Simulation summary

## LaAlO3 (P3m1)
SevenNet-0+D3(BJ) (machine-learned potential) results
cell volume (Z = 1): 64.43 Å³

## KBH4 (P42/nmc)
vdW-DF3-opt2 results
unit cell volume (Z = 2): 138.5 Å³

## Pd2Bi2TeSe (P21)
DFT (PBEsol) results
volume of the unit cell: 279.9 Å³
number of formula units Z: 2

## SnCuZr (Pnma)
r2SCAN meta-GGA results
unit cell volume: 223.7 Å³
number of formula units Z: 4

## Lu8O8H7F (R3m)
DFT (PBEsol) results
conventional cell volume (hexagonal axes): 836.2 Å³
number of formula units Z: 3
volume per atom: 11.61 Å³

## Au3PO4 (C2/c)
r2SCAN meta-GGA results
volume of the unit cell: 510.1 Å³
number of formula units Z: 4
volume per atom: 15.94 Å³

## Nb2RhGa3 (P63/mmc)
r2SCAN meta-GGA results
volume of the conventional unit cell: 182.8 Å³
number of formula units Z: 2

## Sn2IrTe (P-3m1)
r2SCAN+rVV10 results
volume of the conventional unit cell (8 atoms): 198.9 Å³

## CuPt-ordered In2AsSb
DFT (PBEsol) results
unit cell volume (hexagonal axes, 12 atoms): 375.9 Å³

## Fr2K2OCl2 (I4/mmm)
rSCAN results
cell volume V (Z = 2): 477.8 Å³

## Li3BS3 (Pnma)
HSE06 hybrid DFT results
volume of the unit cell: 505.7 Å³
number of atoms in the cell: 28

## La6Ge3TeS2 (C2/m)
r2SCAN+rVV10 results
cell volume: 713.3 Å³
number of formula units Z: 2

## ZrHfS6 (Pm)
optB86b-vdW results
conventional cell volume (8 atoms): 164.3 Å³

## LiCuAl2O4 (P-3m1)
r2SCAN meta-GGA results
cell volume: 71.44 Å³
number of atoms in the cell: 8

## ZnFr4Sb2 (R-3m)
DFT (PBEsol) results
volume of the conventional unit cell (hexagonal axes): 1100 Å³
number of formula units Z: 3
volume per atom: 52.38 Å³

## Ca3SeTe2 (Immm)
DFT-LDA results
unit cell volume (12 atoms): 337.4 Å³
volume per atom: 28.12 Å³

## Ta7Zr9Ca16O41N7 (P1)
r2SCAN meta-GGA results
conventional cell volume: 1014 Å³
number of atoms in the cell: 80
volume per atom: 12.68 Å³

## Zn2AgAu2Sr (P-3m1)
DFT (PBEsol) results
conventional cell volume (6 atoms): 120.1 Å³

## Al4Ga8AsPSb10 (Cm)
DFT (PBEsol) results
unit cell volume: 1323 Å³
number of atoms in the cell: 48

## LaBaO (P4/nmm)
DFT (PBEsol) results
cell volume V: 219.7 Å³
number of atoms in the cell: 6
volume per atom: 36.62 Å³

## AlCaSiN3 (Cc)
MS2 results
unit cell volume: 279.6 Å³
number of formula units Z: 4

## Co6Sc12Te (Im-3)
r2SCAN meta-GGA results
unit cell volume (Z = 2): 729.6 Å³

## Bi8Ba8AtCl39 (P1)
HSEsol results
unit cell volume (56 atoms): 1872 Å³

## Sn4Pb (I4/m)
PET-OMat-S (machine-learned potential) results
cell volume (10 atoms): 289.4 Å³
volume per atom: 28.94 Å³

## ZnCd2WN4 (Pc)
PET-OMat-S (machine-learned potential) results
unit-cell volume (16 atoms): 234.7 Å³

## BeGeSb2 (I-42d)
r2SCAN meta-GGA results
cell volume V: 406.1 Å³
number of formula units Z: 4

## Sc6O (P-31m)
HSE06 hybrid DFT results
unit cell volume (Z = 1): 147.9 Å³
volume per atom: 21.12 Å³

## HfSi2O6 (C222)
r2SCAN meta-GGA results
unit cell volume (Z = 2): 303.1 Å³

## Al6Ru2Mo (Fmmm)
r2SCAN meta-GGA results
volume of the unit cell: 511.5 Å³
number of atoms in the cell: 36

## CuBiSe (Pmn2_1)
r2SCAN meta-GGA results
unit-cell volume: 134.8 Å³
number of formula units Z: 2
volume per atom: 22.47 Å³

## LiCN (Pnma)
r2SCAN meta-GGA results
unit cell volume (12 atoms): 209.9 Å³
volume per atom: 17.49 Å³

## PaAlO4 (I4_1/a)
r2SCAN meta-GGA results
cell volume (Z = 4): 276.2 Å³